DFT results

1. FeCsF₃ (space group I4/mcm): r2SCAN+U volume of the unit cell (Z = 4) 314.6 Å³
2. AuPd₅Sr₈ (space group I-4): DFT (r2SCAN) unit cell volume (28 atoms) 834.7 Å³